Calculated properties

r2SCAN+rVV10 gives R-3m Sb2Te3(0001) on I41/a BaMoO4(101) a separation work of 0.277 J m⁻², a minimum distance across the interface d_min of 3.19 Å and an interfacial dipole energy of 0.531 eV.
r2SCAN+rVV10 gives the cubic GaSb (110)/cubic Cs₂PbCl₆ (110) interface a separation work of 0.819 J m⁻², a minimum distance across the interface d_min of 2.25 Å and an interfacial dipole energy of -1.08 eV.